crystal  symmetry  theory  result
ordered Hf0.5Ti0.5Nb  F-43m  r²SCAN  unit-cell volume (16 atoms) 303.4 Å³
Fe3 Mn1 V4  Im-3m  r²SCAN  cell volume (Z = 2) 208.2 Å³; volume per atom 13.01 Å³
Cu2 Li3 O6 Sb1  C2/c  r²SCAN  volume of the conventional unit cell (Z = 4) 461.8 Å³
I1 In4 S1 Se2  Cm  DFT-LDA  volume of the conventional unit cell (16 atoms) 439.0 Å³